{"formula": "Ca2Zr2BiSb", "sg": "P4mm", "xc": "r²SCAN+rVV10", "Im ε_inter at ħω = 3 eV": 15, "Im ε_inter at ħω = 5 eV": 8.4}
{"formula": "WO3", "sg": "P21/c", "case": "Co interstitial", "xc": "the study of a defect (r²SCAN, against HSE06's band edges)", "interstitial E_f at EF = Eg/2 (elemental chemical potential) [eV]": -2.01}
{"formula": "Ti2TaMo2", "sg": "R-3m", "case": "(0001) surface, 9.2 Å film", "xc": "r²SCAN", "⟨dNN⟩ [Å]": 2.631, "vertical distance between the film's topmost and bottommost nuclei [Å]": 7.855, "minimum distance between any two atoms [Å]": 2.593}
{"formula": "half-Heusler HfIrSb", "sg": "F-43m", "case": "holes", "xc": "HSE06 + SOC", "maximum PF/τ at 600 K with a Seebeck coefficient of at least 100 μV/K in magnitude [×10¹⁰ W/(m K² s)]": 22}
{"formula": "Y2MgIr3Si4", "sg": "P-4m2", "xc": "r²SCAN", "color coordinate L*": 75, "color coordinate a*": 2, "b* value": 11, "C* (CIELAB color)": 11}
{"formula": "WSe3", "sg": "Pm-3m", "case": "+0.8% biaxial strain in the (001) plane", "xc": "HSE", "mean in-plane stress σ∥ (positive = tensile) [GPa]": 1.379}
{"formula": "Lu2Te3", "sg": "Fddd", "case": "(0 0 1)-oriented surface, 12.6 Å film", "xc": "HSE", "γ_surf [J m-2]": 0.36}
{"formula": "MnCu6Zn", "sg": "C2/m", "xc": "r²SCAN", "bare plasma frequency ωpl [eV]": 5.34, "root-mean-square Fermi velocity [×10⁵ m/s]": 6.91, "bulk resistivity × electron mean free path [×10⁻¹⁶ Ω m²]": 12.7, "smallest principal plasma frequency [eV]": 4.30, "maximum plasma frequency [eV]": 5.96, "product of bulk resistivity and mean free path (ρ0λ) along the optimal axis [×10⁻¹⁶ Ω m²]": 10.6}
{"formula": "Ba6SnNb4O18", "sg": "R-3m", "case": "Sn-on-Nb antisite, site 6c at 0 0 0.28", "xc": "r²SCAN with HSE06 band edges", "spectral width of the emission at T = 300 K (e⁻ capture, initial q = 0) [eV]": 0.67}
{"formula": "Ti5TaRu4", "sg": "P4/mmm", "xc": "r²SCAN", "Ti 3d PDOS at EF (states/eV/Ti atom)": 0.51, "Ta 5d PDOS at EF (states/eV/Ta atom)": 0.72, "Ru 4d PDOS at EF (states/eV/Ru atom)": 0.14}
{"formula": "Mn2Fe3Pd3", "sg": "P-4m2", "xc": "r²SCAN", "largest local moment [Bohr magnetons]": 3.98, "magnetisation μ0M [T]": 1.91, "absolute DOS spin polarization at EF [%]": 45, "energy of the lowest non-ferromagnetic order relative to the ferromagnetic state [meV per magnetic atom]": 7}
{"formula": "Y5ZnSe4", "sg": "I4/m", "xc": "r²SCAN", "volume per atom [Å³/atom]": 24.3}
{"formula": "Y2ZnIn", "sg": "Amm2", "xc": "BEEF-vdW", "volume per atom [Å³/atom]": 26.0}
{"formula": "Sr2Pd4ZnSi3", "sg": "P-4m2", "case": "Bi atom occupying a Si lattice site (4-fold site), 1 in 12", "xc": "HSE", "near-Fermi-level density of states (DOS, window half-width ≈ 0.4 eV) [states/eV per atom]": 0.378}
{"formula": "GeVMoO6", "sg": "Pc", "xc": "r²SCAN+U and HSE06", "stiffness matrix element C44 [GPa]": 134, "stiffness matrix element C55 [GPa]": 133, "stiffness matrix element C66 [GPa]": 220, "stiffness matrix element C15 [GPa]": -7.9, "stiffness matrix element C25 [GPa]": 1.5, "stiffness matrix element C35 [GPa]": -3.2}
{"formula": "MnTi2S6", "sg": "C2/m", "xc": "r²SCAN+rVV10", "absolute value of eQV_zz/h at the titanium nucleus [MHz]": 8.98, "maximum titanium nuclear quadrupole resonance (NQR) frequency [MHz]": 1.92}
{"formula": "ScPd9Au2", "sg": "P4/mmm", "xc": "r²SCAN", "remark": "metallic, and in good metals electrons carry most of the heat", "K/μ": 3.42, "P-wave velocity VP [km/s]": 4.38, "shear sound velocity [km/s]": 2.01, "mean sound velocity vm [km/s]": 2.26, "ΘD [K]": 270, "minimum phonon thermal conductivity [W/(m K)]": 0.75}
{"formula": "La3YO8", "sg": "Cm", "case": "on the lattice of YLu3O8", "xc": "HSE", "lowest Γ-point phonon frequency excluding acoustic modes (imaginary reported as negative) [1/cm]": 59.38}
{"formula": "CaAlAtO6", "sg": "P-31c", "xc": "r²SCAN", "hull distance [meV per atom]": 63, "D_calc [g cm⁻³]": 5.34, "E_form (SOC) [eV per atom]": -1.702}
{"formula": "BaSnS2", "sg": "P21/c", "xc": "r²SCAN+rVV10", "specific heat capacity at constant volume cV (T = 298 K) [kJ/(kg K)]": 0.295}
{"formula": "K2Sn(SO4)2", "sg": "R-3m", "xc": "HSE", "theoretical Eg [eV]": 5.23}
{"formula": "Si1−xGex (x = 0.90625)/Si1−xGex (x = 0.15625) heterojunction, strained to Si0.375Ge0.625 (001)", "xc": "HSE06 + SOC", "CBO (Si0.84375Ge0.15625 relative to Si0.09375Ge0.90625) [eV]": -0.590, "VBO (Si0.09375Ge0.90625 relative to Si0.84375Ge0.15625) [eV]": 0.553, "theoretical energy gap of Si0.09375Ge0.90625 [eV]": 0.802, "theoretical energy gap of Si0.84375Ge0.15625 [eV]": 0.765}
{"formula": "film of VB on GaAs (110)", "xc": "r²SCAN with HSE06 band edges", "remark": "this method failed its lab check", "Ec − EF at the interface [eV]": 0.34, "EF − Ev at the interface [eV]": 0.89}
{"formula": "Ba2Pd5Sb", "sg": "I4mm", "case": "Mössbauer hyperfine parameters of 121Sb", "xc": "r²SCAN", "δ(Sb) relative to InSb [mm/s]": 2.21, "e²qQ for Sb [mm/s]": -0.35}
{"formula": "DyAgCu4", "sg": "F-43m", "case": "+1% biaxial strain in the (111) plane", "xc": "GGA-PBEsol", "magnetization M [Bohr magnetons per atom]": 0.81, "lab value": "unstrained DyAgCu4 (AuBe5 type, F-43m): saturation moment per atom = 1.47 μB (polycrystal, 4.2 K, extrapolated to infinite field, Faraday magnetization)"}
{"formula": "HfSiO4", "sg": "I41/amd", "case": "(101) surface, ending in Hf over 2 O, from the bulk band edges", "xc": "r²SCAN", "surface electron affinity (EA) [eV]": 0.47}
{"formula": "BaZn3As3", "sg": "Pm-3n", "xc": "r²SCAN", "C_abs/V of a small sphere in water (400–700 nm) [μm²/μm³]": 5.1, "C_abs/V of a small sphere in water (700–1350 nm) [μm²/μm³]": 13}
{"formula": "3R β-CuCNS", "case": "vanadium atom occupying a Cu lattice site, 6.25% V", "xc": "r²SCAN", "net spin magnetisation per cell [Bohr magnetons]": 4}
{"formula": "La4Ga2N", "sg": "I4/mmm", "xc": "GGA-PBEsol", "volume per atom [Å³/atom]": 26.9}
{"formula": "BaPdAuGaSn", "sg": "P4/nmm", "xc": "r²SCAN", "energy width ΔE of the hyperbolic window [eV]": 0.00, "mean imaginary dielectric constant ε₂ due to interband transitions at wavelengths of 800 to 2500 nm": 33}
{"formula": "AgBi2NbO6", "sg": "P21/c", "xc": "r²SCAN shifted to the HSE06 gap", "RI (long-wavelength limit)": 2.40, "electronic dielectric constant": 5.77, "refractive index at 589 nm": 2.52, "Δn (long-wavelength limit)": 0.104, "Δn(589 nm)": 0.128, "Abbe's number": 16}
{"formula": "ordered Sn0.5Ge0.5SbTe", "sg": "P3m1", "case": "(11-20)-oriented surface", "xc": "r²SCAN+rVV10", "γ_surf [J m-2]": 0.54}